Calculated properties

According to DFT (r2SCAN), tetragonal InVO4 [I41/amd, tetragonal] has a net magnetic moment of 0.00 μB/formula unit.
According to r2SCAN+U, La2NiO4 [Cmce] has a net magnetisation of 0.00 μB per formula unit.